Calculated properties

- OsSi (space group Pm-3m): DFT-r2SCAN net magnetic moment 0.00 μB per formula unit